First-principles data

* orthorhombic SrSnS3 (Pnma, #62), Sn_S, Wyckoff 4c, x = 0.47, y = 0.25, z = 0.1, in the chemical potential limit that most favors the defect: r2SCAN with HSE06 band edges (remark: further charges may be stable) formation energy with Fermi level at valence band top (charge +4) -0.67 eV, formation energy with Fermi level at valence band top (charge +3) 0.06 eV, formation energy with Fermi level at valence band top (charge +2) 0.71 eV, formation energy with Fermi level at valence band top (charge +1) 1.62 eV, formation energy with Fermi level at valence band top (charge -1) 4.24 eV
* rhombohedral Bi6SeO12 (R-3, #148), Va_O, at (0.04, 0.16, 0.89), Wyckoff 18f, μ_i from equilibrium with the crystal's decomposition phases: r2SCAN with HSE06 band edges (remark: further charges may be stable) formation energy with Fermi level at valence band top (charge +2) -2.22 eV, formation energy with Fermi level at valence band top (charge +1) -0.51 eV, formation energy with Fermi level at valence band top (charge 0) 0.11 eV
* rhombohedral ScSbSe3 (R3m, #160), Te_Sb, in the growth environment that most promotes this defect: r2SCAN+rVV10 with HSE06 band edges (remark: further charges may be stable) formation energy with Fermi level at valence band top (charge +1) 0.40 eV, formation energy with Fermi level at valence band top (charge -1) 1.16 eV, formation energy with Fermi level at valence band top (charge -2) 1.56 eV, formation energy with Fermi level at valence band top (charge -3) 1.70 eV
* monoclinic AgCdInSe3 (Cm, #8), Cd_In, in the growth environment that most promotes this defect: r2SCAN+rVV10 with HSE06 band edges (remark: further charges may be stable) formation energy with Fermi level at valence band top (charge +1) 1.41 eV, formation energy with Fermi level at valence band top (charge 0) 0.58 eV, formation energy with Fermi level at valence band top (charge -1) 0.76 eV